Within r2SCAN+U, NiCoFeF6 (P42nm) is found to have an average vibrational frequency of the nickel atoms of 234 cm-1, an average vibrational frequency of the cobalt atoms of 221 cm-1, an average vibrational frequency of the iron atoms of 221 cm-1 and an average vibrational frequency of the fluorine atoms of 298 cm-1. MnZrSe3 (C2/m) was studied in r2SCAN, where its average vibrational frequency of the manganese atoms equals 118 cm-1, its average vibrational frequency of the zirconium atoms equals 135 cm-1 and its average vibrational frequency of the selenium atoms equals 134 cm-1.